## NZP-type BaZr4(PO4)6, F_O, at (0.07, 0.22, 0.7), Wyckoff 18f, defect E_form minimized over allowed chemical potentials
r2SCAN with HSE06 band edges results
formation energy with Fermi level at valence band top (charge +1): -2.82 eV
formation energy with Fermi level at valence band top (charge 0): 1.82 eV
formation energy with Fermi level at valence band top (charge -1): 5.58 eV

## dolomite-type CaSn(BO3)2, v_O, at the allowed chemical potentials that minimize its formation energy
r2SCAN with HSE06 band edges results
remark: further charges may be stable
formation energy with Fermi level at valence band top (charge +2): -3.56 eV
formation energy with Fermi level at valence band top (charge +1): -0.34 eV
formation energy with Fermi level at valence band top (charge 0): 2.64 eV

## orthorhombic Mg2AsN3 (Cmc21), H_i, at the allowed chemical potentials that minimize its formation energy
r2SCAN with HSE06 band edges results
formation energy with Fermi level at valence band top (charge +1): -0.76 eV
formation energy with Fermi level at valence band top (charge -1): 5.53 eV

## tetragonal Y2Mo3O12 (yttrium molybdate) (P-421m), v_O, at (0.04, 0.81, 0.1), Wyckoff 8f, defect E_form minimized over allowed chemical potentials
r2SCAN with HSE06 band edges results
remark: further charges may be stable
formation energy with Fermi level at valence band top (charge +2): -4.46 eV
formation energy with Fermi level at valence band top (charge +1): -1.14 eV
formation energy with Fermi level at valence band top (charge 0): 2.88 eV

## triclinic Pr5Si2O8(SeO3)3F (P-1), v_Si, 2i site at (0.12, 0.72, 0.38), under the growth conditions most favorable for the defect
r2SCAN with HSE06 band edges results
formation energy with Fermi level at valence band top (charge -4): 14.94 eV

## monoclinic RbTaO3 (C2/m), V on Ta's site, site 4i at 0.26 0 0.7, in the growth that favours it most
r2SCAN with HSE06 band edges results
remark: further charges may be stable
formation energy with Fermi level at valence band top (charge -1): 4.16 eV
formation energy with Fermi level at valence band top (charge -2): 8.80 eV

## monoclinic Sr6Pd5O15 (C2), F_O, 4c position, (x, y, z) = (0.14, 0.85, 0.85), μi fixed by equilibrium with the crystal's decomposition products
r2SCAN with HSE06 band edges results
formation energy with Fermi level at valence band top (charge +1): -0.35 eV
formation energy with Fermi level at valence band top (charge 0): 0.96 eV
formation energy with Fermi level at valence band top (charge -1): 2.61 eV

## trigonal Sr3Al3Ge2SbO14 (P321), Mn_Sb, at the allowed chemical potentials that minimize its formation energy
r2SCAN with HSE06 band edges results
remark: further charges may be stable
formation energy with Fermi level at valence band top (charge -1): 3.35 eV
formation energy with Fermi level at valence band top (charge -2): 7.95 eV

## Ga3AlN4 (P-43m), O on N's site, in the growth that favours it most
r2SCAN with HSE06 band edges results
formation energy with Fermi level at valence band top (charge +1): -1.56 eV
formation energy with Fermi level at valence band top (charge 0): 2.04 eV

## orthorhombic CuMgVO4 (Cmcm), Va_V, at the allowed chemical potentials that minimize its formation energy
r2SCAN with HSE06 band edges results
formation energy with Fermi level at valence band top (charge -3): 6.50 eV

## tetragonal Ag2ZnSiTe4 (I-4), N_Te, at the allowed chemical potentials that minimize its formation energy
r2SCAN+rVV10 with HSE06 band edges results
formation energy with Fermi level at valence band top (charge 0): 3.76 eV
formation energy with Fermi level at valence band top (charge -1): 3.81 eV

## zinc-blende indium(III) phosphide (F-43m), Hf_In, at the allowed chemical potentials that minimize its formation energy
r2SCAN+rVV10 with HSE06 band edges results
formation energy with Fermi level at valence band top (charge +1): 0.87 eV
formation energy with Fermi level at valence band top (charge 0): 2.28 eV